DFT results

| formula | space group | method | result |
|---|---|---|---|
| Cs3As2Cl9 | P-3m1 | r²SCAN+rVV10 | lattice vibrational entropy at 50 K 111 J/(mol K); lattice vibrational entropy at 100 K 260 J/(mol K); lattice vibrational entropy at 200 K 465 J/(mol K); lattice vibrational entropy at 298 K 596 J/(mol K); lattice vibrational entropy at 600 K 836 J/(mol K); lattice vibrational entropy at 1000 K 1012 J/(mol K) |
| Ni20Ti3P6 | Fm-3m | r²SCAN, harmonic, at constant volume | constant-volume heat capacity at 298 K (r2SCAN, harmonic approximation) 644 J/(mol K) |
| Mg24Zn4Ni3SnO32 | I4/mmm | a learned potential, harmonic, on a structure that the potential relaxed and DFT didn't | upper-to-lower edge frequency ratio of the lowest phonon band gap (machine-learning potential, 1 if no gap) 1; ZPE (MLIP) 68.4 meV/atom; vibrational entropy at 298 K by a learned potential 1005 J/(mol K) |
| NiB | Pnma | PBEsol+DMFT | electronic specific heat coefficient C_el/T 2.078 mJ/(mol K²) |